First-principles data

Li2BaCdP2 (P3m1) | r2SCAN | volume of the conventional unit cell: 127.9 Å³ | number of formula units Z: 1
Pd5Cu2Ag5 (C2/m) | r2SCAN | volume of the unit cell (24 atoms): 367.9 Å³